DFT results

Q: What does r2SCAN and HSE06 give for BaIrF6 in R-3?
A: The maximum polar-mode LO frequency ωLO is 615 cm-1.

Q: What does r2SCAN+rVV10 give for the 121Sb Mössbauer resonance in Ca2ZnSbP in P2_1/m?
A: The isomer shift at Sb nuclei (InSb standard) is 1.20 mm/s, the quadrupolar coupling constant at the Sb nucleus is 1.79 mm/s, the Vzz at the Sb nucleus is -4.07 ×10²¹ V/m² and the EFG asymmetry parameter η at the Sb site is 0.80.

Task: estimate the DFT-r2SCAN result for BaNiZn3 in Cmcm.
Answer: bare Drude plasma energy 3.60 eV, lowest principal unscreened plasma frequency 2.93 eV, ħω of the lowest plasmon 10.66 eV, localized surface plasmon resonance quality factor −ε1/ε2 at 633 nm 0.26, absorptance averaged over the solar spectrum in the opaque limit 39 % and T_lum (film thickness 10 nm) 26 %

Task: estimate the DFT-r2SCAN result for ZrPd3 in P6_3/mmc.
Answer: plasma frequency 3.56 eV, Fermi velocity vF (rms) 4.56 ×10⁵ m/s, electrical resistivity times electron MFP 20.3 ×10⁻¹⁶ Ω m², smallest principal plasma frequency 3.17 eV, largest principal value of ωp 4.25 eV and product of resistivity and electron mean free path along the most favourable axis 12.0 ×10⁻¹⁶ Ω m²

Q: What does DFT-r2SCAN give for Cu4TeSe5 in I4/m?
A: The electronic density of states near the Fermi level (within about 0.2 eV) is 0.515 states/eV per atom.

Task: estimate the DFT-r2SCAN result for BaMgAgGe2 in I-4m2.
Answer: magnitude of e²qQ/h at the Mg site 3.28 MHz, highest zero-field quadrupole resonance frequency of the Mg nuclei 0.983 MHz, Vzz at the Ag nucleus -2.09 ×10²¹ V/m², EFG asymmetry parameter η at the Ag site 0.00, Vzz at the Ge nucleus -7.86 ×10²¹ V/m² and EFG asymmetry parameter η at the Ge site 0.79

Task: estimate the DFT-HSE06 result for an interstitial H atom (H_i) in Ba4Sb6O19 in I23.
Answer: E(+/0) - E_VBM 2.73 eV and E_CBM - E(+/0) 0.05 eV

Q: What does r2SCAN+U give for SrCaMnTiO6 in P21?
A: The asymptotic Curie temperature is -87 K.

Q: What does r2SCAN+D3(BJ) give for C12H16NiO2S8 in P-1 (at 4 GPa)?
A: The directionally averaged hole effective mass (harmonic mean) is 1.204 mₑ.

Task: estimate the Stillinger-Weber (force field) result for Cd3Zn2STe4 in Cm (-1.2% biaxial strain in the (010) plane) (remark: without LO-TO splitting).
Answer: highest Γ-point phonon frequency 405 cm-1

Q: What does DFT-r2SCAN give for Tl2PdF8 in C2/m?
A: The mean Pd spin magnetic moment including the spin polarization it induces is 2 Bohr magnetons.

Q: What does HSE06+SOC give for iron trigallide (FeGa3) in P4_2/mnm?
A: The intrinsic charge-carrier density (ni, 600 K) is 2.3e+16 cm^-3 and the intrinsic charge-carrier density (ni, 900 K) is 1.1e+18 cm^-3.

Q: What does r2SCAN+rVV10 give for ZrW2(100) [Fd-3m] on Bi2Ru2O7(100) [Fd-3m]?
A: The W_sep is 5.44 J/m2 and the smallest cross-interface atomic separation is 1.94 Å.

Task: estimate the DFT-r2SCAN result for HgZn5Te6 in P3m1.
Answer: directionally averaged hole effective mass (harmonic mean) 0.264 mₑ

Task: estimate the r2SCAN+rVV10 result for LiCr2TiSe6 in P-3m1.
Answer: NN Cr–Se separation 2.48 Å, NN Ti–Se separation 2.56 Å and NN Li–Se separation 2.69 Å

Task: estimate the r2SCAN+rVV10 result for BaS3(100) [P-42_1m] on Rb2TeCl6(111) [Fm-3m].
Answer: W_sep 0.259 J/m2, smallest cross-interface atomic separation 3.18 Å and interface dipole 1.06 eV